Computed values

BaY2PdO5 (P4/mbm) by r²SCAN -> static dielectric constant ε0 23.3
BaMg2H6 (P4/mmm) by r²SCAN -> conduction-band density-of-states effective mass 0.40 m0, effective density of states at the conduction band edge at room temperature 6.5e+18 per cm³, energy difference between the first and second conduction bands 1.02 eV, effective mass of holes 0.72 m0, DOS effective mass m*_DOS (holes) 1.3 m0, NV (300 K) 3.7e+19 per cm³